Computed values

crystal, symmetry, functional, remark, result
ZrTa5B4C4, #166, r2SCAN, -, magnetic moment per formula unit 0.00 μB
Ni3Ag2PtCu9, Cm, HISS, another spin order may be lower, total magnetic moment 2.90 μB/formula unit
sodium sulphite, #147, HSE06+D3, -, net magnetic moment 0.00 μB per formula unit
CdCoO2, #115, PBEsol, not the ground state, net moment 3.05 μB per formula unit
La5Co2Ag2, #64, r2SCAN, -, total spin moment per formula unit 0.00 μB
strontium lanthanum gallate, #107, r2SCAN, -, net magnetic moment 0.00 μB/formula unit
Cr6WO12, #148, r2SCAN, other calculations of this phase find no net moment, magnetic moment 17.99 μB/formula unit
TiNbO4, #119, PBEsol, -, magnetic moment per formula unit 0.63 μB
PbInO2Cl, #99, r2SCAN+rVV10, -, net magnetic moment 0.00 μB per formula unit
NiPdCu2, P4/mmm, r2SCAN, -, total magnetic moment per formula unit 0.00 μB
hafnyl nitrate, #11, r2SCAN+rVV10, -, total magnetic moment 0.00 μB/formula unit
Ni(OH)Cl, R3m, r2SCAN+U+rVV10, -, magnetic moment per formula unit 0.00 μB
SrIrRhO6, P312, HSE06, other calculations of this phase find no net moment, magnetic moment 2.00 μB per formula unit
Rb2InVF6, #2, r2SCAN, another spin order may be lower, magnetic moment per formula unit 2.0 μB
zircon-type scandium orthophosphate, #141, r2SCAN+rVV10, -, net moment 0.00 μB per formula unit
ScTiIn, Cmcm, PBEsol, other calculations of this phase find no net moment, net moment 1.75 μB/formula unit
MnAlB, #63, r2SCAN, -, net magnetic moment 0.00 μB per formula unit
ScCoPdSn, #216, r2SCAN, -, net magnetic moment per formula unit 0.00 μB
Zr3Co8Al, #156, r2SCAN, -, magnetic moment 0.00 μB per formula unit
Y2HgS4, #227, r2SCAN, -, magnetic moment per formula unit 0.00 μB
Y2Be2O5, #15, r2SCAN, -, net magnetic moment 0.00 μB/formula unit
ReO3-type scandium trifluoride, -, r2SCAN+D4, -, total magnetic moment per formula unit 0.00 μB
silver hydrosulfide, #76, r2SCAN, -, total spin moment 0.00 μB per formula unit
Cs2Ag2GeS4, #49, r2SCAN, -, total spin moment per formula unit 0.00 μB
Fe2CoNi, #160, PBEsol, another spin order may be lower, net moment per formula unit 7.09 μB
Mo2GaAlB4, #187, r2SCAN, -, net magnetic moment per formula unit 0.00 μB
potassium trisulfide, #36, r2SCAN, -, total spin moment per formula unit 0.00 μB
Cu2Fe3S10, #1, r2SCAN, the magnetic order is undecided, magnetic moment 1.00 μB/formula unit
PbBiMn2AlO8, #12, r2SCAN+U+rVV10, -, magnetic moment 0.00 μB/formula unit
Pt3Ir2PdNi6, #25, r2SCAN, another spin order may be lower, net magnetic moment per formula unit 6.50 μB
Mn3Pd3AsP2, #189, optB88-vdW, another spin order may be lower, magnetic moment per formula unit 10.94 μB
Fe2Pd2Pt, #83, r2SCAN, -, total spin moment per formula unit 7.6 μB